DFT results

crystal; space group; system; method; remark; lowest ω_opt(Γ) (< 0 if imaginary) [cm⁻¹]
Ag₂Sn₅; C2/m, no. 12; -; PET-OMat-S (machine-learned potential); doubtful; 18.71
Mo3Co3Al2; R32; at 4 GPa; EAM (force field); -; 85.18
Ba₃In₂O₅Se; P4/mmm, no. 123; -; GGA-PBEsol; -; 37.04
Ti₆As; P-31m, no. 162; -; HSE; -; 58.92